Calculated properties

According to DFT-r2SCAN, Ta4W (space group I4/m, #87) has an E above hull of 1 meV/atom, a cohesive energy of 8.01 eV per atom, a total DOS at the Fermi energy of 1.01 per eV per atom, a bare Sommerfeld coefficient of 11.85 mJ/(mol K²), a density of 17.15 g/cm3 and a formation energy per atom including spin-orbit coupling of -0.050 eV per atom.
According to r2SCAN, quasi-harmonic to first order, at constant pressure, with the electrons' part, if any, Cu13Pd3 (space group P4/mmm, #123) has a r2SCAN isobaric heat capacity at 300 K of 392 J/(mol K).
At the r2SCAN+rVV10 level, Bi2CaLa2 (space group P4/mbm, #127) shows an E above hull of 5 meV/atom, a cohesive energy of 4.24 eV per atom, a total DOS at the Fermi energy of 0.29 per eV per atom, a bare Sommerfeld coefficient of 3.40 mJ/(mol K²), a density of 7.24 g/cm3 and a formation energy per atom including spin-orbit coupling of -1.066 eV per atom.
According to DFT-r2SCAN, PtZr5 (space group P4/mmm, #123) has an E above hull of 73 meV/atom, a cohesive energy of 6.04 eV per atom, a total DOS at the Fermi energy of 1.09 per eV per atom, a bare Sommerfeld coefficient of 15.42 mJ/(mol K²), a density of 8.32 g/cm3 and a formation energy per atom including spin-orbit coupling of -0.341 eV per atom.
According to DFT-r2SCAN, ScGa6Al2 (space group P21/c) has an E above hull of 100 meV/atom, a cohesive energy of 3.27 eV per atom, a total DOS at the Fermi energy of 0.31 per eV per atom, a bare Sommerfeld coefficient of 6.66 mJ/(mol K²) and a density of 5.37 g/cm3.
According to PBEsol+DMFT, the (110) face of InNbZr2 (space group P4/mmm, #123) (5.0 Å thick film) has an electronic specific heat coefficient of 12.112 mJ/(mol K²).
According to DFT-r2SCAN, IrNi6Pt (space group P4/mmm, #123) has an E above hull of 21 meV/atom, a cohesive energy of 5.12 eV per atom, a total DOS at the Fermi energy of 1.30 per eV per atom, a bare Sommerfeld coefficient of 24.48 mJ/(mol K²), a density of 13.04 g/cm3 and a formation energy per atom including spin-orbit coupling of -0.031 eV per atom.
According to DFT-r2SCAN, YMoGe (space group Pnma) has an E above hull of 96 meV/atom, a cohesive energy of 5.10 eV per atom, a total DOS at the Fermi energy of 0.44 per eV per atom, a bare Sommerfeld coefficient of 3.09 mJ/(mol K²) and a density of 7.20 g/cm3.
At the DFT-r2SCAN level, AuInPd6 (space group C2/m, #12) shows an E above hull of 0.0 meV/atom, a cohesive energy of 4.09 eV per atom, a total DOS at the Fermi energy of 0.63 per eV per atom, a bare Sommerfeld coefficient of 11.76 mJ/(mol K²), a density of 12.53 g/cm3 and a formation energy per atom including spin-orbit coupling of -0.294 eV per atom.
According to r2SCAN+rVV10, a-Se-Ge-As (32 at.% Ge and 7 at.% As, balance Se) (remark: a learned potential made the glass) has a vibrational entropy (300 K) of 4.77 k_B per atom and a ZPVE of 28.3 meV/atom.
According to DFT-r2SCAN, Sc3Sn (space group I4/mmm) has an E above hull of 55 meV/atom, a cohesive energy of 4.29 eV per atom, a total DOS at the Fermi energy of 0.95 per eV per atom, a bare Sommerfeld coefficient of 8.92 mJ/(mol K²), a density of 4.58 g/cm3 and a formation energy per atom including spin-orbit coupling of -0.455 eV per atom.
At the DFT-r2SCAN level, CrMnNb2 (space group P4/mmm, #123) shows an E above hull of 103 meV/atom, a cohesive energy of 4.81 eV per atom, a total DOS at the Fermi energy of 0.49 per eV per atom, a bare Sommerfeld coefficient of 4.60 mJ/(mol K²) and a density of 8.37 g/cm3.
At the DFT-r2SCAN level, Ca5Zn4 (space group C2/m) shows an E above hull of 23 meV/atom, a cohesive energy of 2.01 eV per atom, a total DOS at the Fermi energy of 0.77 per eV per atom, a bare Sommerfeld coefficient of 16.29 mJ/(mol K²) and a density of 3.07 g/cm3.
According to DFT-r2SCAN, Ca3Cu3Si (space group C2/m, #12) has an E above hull of 62 meV/atom, a cohesive energy of 3.46 eV per atom, a total DOS at the Fermi energy of 0.45 per eV per atom, a bare Sommerfeld coefficient of 7.42 mJ/(mol K²) and a density of 3.69 g/cm3.
According to harmonic phonons (r2SCAN, with PBEsol+U's Born charges), MoO6Sr4 (space group R-3c, #167) has a r²SCAN-calculated S_vib at 298 K of 272 J/(mol K), a constant-volume heat capacity at 298 K (r2SCAN, harmonic approximation) of 233 J/(mol K), a r2SCAN wavenumber of the highest optical mode at Γ excluding the non-analytical term of 600 cm^-1, a softest unstable phonon frequency calculated with the r2SCAN functional (negative, or 0 if there is none) of 0 cm^-1, a lowest optical phonon frequency ω_opt(Γ) in r2SCAN (< 0 if imaginary) of 79 cm^-1 and a first moment of the normalized r2SCAN phonon density of states of 268 cm^-1.
At the PBEsol+DMFT level, full-Heusler NbNi2Sn shows an electronic specific heat coefficient of 5.952 mJ/(mol K²). In the lab, NbNi2Sn (Fm-3m) shows a Sommerfeld coefficient of 4 mJ/(mol K²) (Heusler).
According to DFT-r2SCAN, Ag2MgSc3 (space group P4/mmm, #123) has an E above hull of 10 meV/atom, a cohesive energy of 3.44 eV per atom, a total DOS at the Fermi energy of 0.80 per eV per atom, a bare Sommerfeld coefficient of 11.34 mJ/(mol K²) and a density of 4.92 g/cm3.
According to DFT-r2SCAN, In2PdSnSr (space group I4mm, #107) has an E above hull of 0.0 meV/atom, a cohesive energy of 3.43 eV per atom, a total DOS at the Fermi energy of 0.35 per eV per atom, a bare Sommerfeld coefficient of 4.15 mJ/(mol K²), a density of 7.01 g/cm3 and a formation energy per atom including spin-orbit coupling of -0.635 eV per atom.
According to DFT-r2SCAN, Co2GaTi2 (space group Immm, #71) has an E above hull of 147 meV/atom, a cohesive energy of 4.67 eV per atom, a total DOS at the Fermi energy of 0.58 per eV per atom, a bare Sommerfeld coefficient of 6.90 mJ/(mol K²) and a density of 6.97 g/cm3.
According to DFT-r2SCAN, CrNi2Si3 (space group Pmc21, #26) has an E above hull of 58 meV/atom, a cohesive energy of 4.82 eV per atom, a total DOS at the Fermi energy of 0.24 per eV per atom, a bare Sommerfeld coefficient of 3.42 mJ/(mol K²) and a density of 5.89 g/cm3.
According to DFT-r2SCAN, Fe2GaZr2 (space group P4/mbm, #127) has an E above hull of 227 meV/atom, a cohesive energy of 4.89 eV per atom, a total DOS at the Fermi energy of 0.83 per eV per atom, a bare Sommerfeld coefficient of 9.80 mJ/(mol K²) and a density of 7.16 g/cm3.
At the DFT-r2SCAN level, MgO4Ru (space group P21/c, #14) shows a lattice vibrational entropy at 50 K of 4.2 J/(mol K), a lattice vibrational entropy at 100 K of 18.6 J/(mol K), a lattice vibrational entropy at 200 K of 59.4 J/(mol K), a lattice vibrational entropy at 298 K of 98.4 J/(mol K), a lattice vibrational entropy at 600 K of 186.6 J/(mol K) and a lattice vibrational entropy at 1000 K of 259.2 J/(mol K).
According to DFT-r2SCAN, Ca2Ge4Pt3Zn (space group P-4m2, #115) has an E above hull of 26 meV/atom, a cohesive energy of 4.55 eV per atom, a total DOS at the Fermi energy of 0.39 per eV per atom, a bare Sommerfeld coefficient of 9.2 mJ/(mol K²), a density of 9.02 g/cm3 and a formation energy per atom including spin-orbit coupling of -0.723 eV per atom.
At the PBEsol+DMFT level, Ir4MnTa3 (space group Cmmm, #65) shows an electronic specific heat coefficient of 31.936 mJ/(mol K²).